DFT results

Sn2LaPt (space group Cmcm) was studied in PET-MAD-S 1.6 (machine-learned potential), where its unit-cell volume (16 atoms) equals 389.7 Å³. Within EAM (force field), L12 Au3Cu is found to have a unit-cell volume of 61.21 Å³, a number of atoms in the cell of 4 and a volume per atom of 15.30 Å³. Ag2 Al5 Co1 Cu2 (space group Cm) was studied in HSE03, where its unit-cell volume (Z = 2) equals 300.5 Å³ and its volume per atom equals 15.02 Å³. Within DFT (r2SCAN), ThMn12-type YFe12 is found to have a unit-cell volume of 342.9 Å³ and a number of formula units Z of 2. Within DFT (r2SCAN), Ag1 Fe2 Na1 S4 (space group P2_1) is found to have a unit-cell volume (Z = 2) of 338.1 Å³ and a volume per atom of 21.13 Å³. InAuNiSn (space group P3m1) was studied in DFT (PBEsol), where its unit-cell volume (4 atoms) equals 76.82 Å³. Within HSE12s, Cd2Mg4S3Se3 (space group P3m1) is found to have a unit-cell volume (Z = 1) of 302.0 Å³. Y3Zn2Ga (space group P4/mmm) was studied in DFT (PBEsol), where its unit-cell volume equals 131.3 Å³ and its number of formula units Z equals 1. BAs (space group P63/mmc) was studied in PW91, where its unit-cell volume (Z = 2) equals 50.76 Å³. Within DFT (r2SCAN), Be4 O5 Zn1 (space group Imm2) is found to have a unit-cell volume (Z = 2) of 153.4 Å³ and a volume per atom of 7.670 Å³. Cd2Hg2S2SeTe (space group Amm2) was studied in DFT (LDA), where its unit-cell volume (16 atoms) equals 437.4 Å³. Within DFT (LDA), Ca3ZnAg2 (space group P4/mmm) is found to have a unit-cell volume (Z = 1) of 136.3 Å³. La1 O2 (space group I4_1/amd) was studied in DFT (PBEsol), where its unit-cell volume (Z = 4) equals 241.0 Å³ and its volume per atom equals 20.08 Å³. K1 Mo8 O32 Pb7 (space group P-4) was studied in DFT (r2SCAN), where its unit-cell volume (48 atoms) equals 712.3 Å³ and its volume per atom equals 14.84 Å³. Within DFT (r2SCAN), α-ThSi2-type lanthanum disilicide is found to have a unit-cell volume of 262.0 Å³ and a number of formula units Z of 4. Ga2 H6 Sr1 (space group R3m) was studied in r2SCAN+rVV10, where its unit-cell volume (hexagonal axes) equals 397.3 Å³ and its number of atoms in the cell equals 27. Within DFT (PBEsol), Al4 B1 Ga1 N6 (space group P3m1) is found to have a unit-cell volume of 118.9 Å³, a number of formula units Z of 1 and a volume per atom of 9.905 Å³. In2 O11 Si3 Sn1 (space group P1) was studied in rev-vdW-DF2, where its unit-cell volume (Z = 1) equals 242.2 Å³. NaCl-type barium monoselenide was studied in SevenNet-0 (machine-learned potential), where its unit-cell volume (8 atoms) equals 294.6 Å³. I6 Sn1 Th1 (space group P-31c) was studied in DFT (r2SCAN), where its unit-cell volume (Z = 2) equals 725.1 Å³ and its volume per atom equals 45.32 Å³. Ni2 Pd5 (space group C2/m) was studied in DFT (PBEsol), where its unit-cell volume equals 189.1 Å³ and its number of formula units Z equals 2. In3AlP4 (space group Pmm2) was studied in DFT (r2SCAN), where its unit-cell volume equals 194.5 Å³ and its number of formula units Z equals 1. Within MS0, Hf1 N2 Ti1 Zr1 (space group R3m) is found to have a unit-cell volume (hexagonal axes, Z = 3) of 197.3 Å³ and a volume per atom of 13.15 Å³. Within DFT (r2SCAN), Ir2 Ti5 V1 (space group P-4m2) is found to have a unit-cell volume of 122.1 Å³ and a number of atoms in the cell of 8.